We ran a hydrogen-like model (on r2SCAN's band mass) on the point defect C(P) in AsCd₂Ge₂P₃ (C2) (remark: a hydrogen-like estimate) and found that its defect's acceptor level, above the valence-band top is 0.02 eV and its defect's deepest level, from the nearer band edge is 0.02 eV.